{"formula": "triclinic C14H10CdN6S2", "sg": "P-1, #2", "xc": "r2SCAN+rVV10", "density-of-states mass m_d* for holes [m_e]": 2.1, "N_V (300 K) [cm^-3]": 7.5e+19, "energy separation ΔE to the next valence band [eV]": 0.10}